Calculated properties

At the optB88-vdW level, NbP (space group P-6m2) shows a unit cell volume of 32.34 Å³ and a number of atoms in the cell of 2. At the r²SCAN level, AlSe (aluminum monoselenide) (space group R3m) shows a unit cell volume (hexagonal axes) of 312.7 Å³ and a number of atoms in the cell of 12. At the r²SCAN level, NbPdSi (space group P6_3/mmc) shows a unit cell volume (Z = 2) of 91.18 Å³. According to r²SCAN+rVV10, NdBr3 (space group Cmcm) has a unit cell volume of 477.1 Å³ and a number of formula units Z of 4. At the r²SCAN level, InTaO (space group Pmma) shows a unit cell volume of 1241 Å³ and a number of formula units Z of 24. According to r²SCAN, LiNbO2 (space group P-6m2) has a unit cell volume of 154.1 Å³ and a number of formula units Z of 4. According to r²SCAN+rVV10, ZrVSnS6 (space group P3m1) has a unit cell volume of 190.4 Å³ and a number of atoms in the cell of 9. At the PET-OMat-S (machine-learned potential) level, B2PSb (space group Pmc2_1) shows a unit cell volume (8 atoms) of 118.3 Å³ and a volume per atom of 14.78 Å³.